Computed values

formula & space group & system & method & remark & result \\
\hline
Li3IrO4 & Cmmm & - & vdW-DF2 & not the ground state & near-Fermi-level density of states (DOS, window half-width ≈ 0.2 eV) 0.159 states/eV per atom; spin polarization ratio near the Fermi energy -53.33 %; maximum spin magnetic moment on a single atom 0.926 Bohr magnetons \\
Mg4ScZn5(101) slab & P4/mmm & 12.8 Å film & HSE06 & doubtful & near-Fermi-level density of states (DOS, window half-width ≈ 0.2 eV) 0.368 states/eV per atom \\